First-principles data

| crystal | space group | theory | result |
|---|---|---|---|
| MgPd₂Ga | Fm3̄m, No. 225 | r²SCAN | unit-cell volume (16 atoms) 238.0 Å³ |
| LuWO₄ | C2/c, No. 15 | r²SCAN | unit-cell volume 282.4 Å³; number of formula units Z 4; volume per atom 11.77 Å³ |